DFT results

Hf3ZrGe4Sb4 in I4mm, pressurized to 2 GPa | r2SCAN meta-GGA | volume strain εV: -1.804 %
FeSi in P63/mmc, hexagonal wurtzite as starting point | MACE-MPA-0 (machine-learned potential) | volume per atom: 14.9 Å³ per atom
ordered PbS0.6Te0.4 in C2/m | r2SCAN meta-GGA | hole eff. mass (directional harmonic avg.): 0.152 m₀
CuV2O6 in P-1 | r2SCAN meta-GGA | bulk modulus B: 42 GPa | modulus of rigidity: 30 GPa | tensile modulus: 72 GPa